Calculated properties

Compound, Theory, Magnitude of the largest tight-binding hopping matrix element of the frontier d bands [eV], Spread of the on-site energies of the frontier d orbitals [eV], W (frontier d-orbital bandwidth) [eV], Dimensionality of the strong-hopping network
2H-niobium(IV) selenide, r²SCAN, 0.863, 2.26, 5.55, 2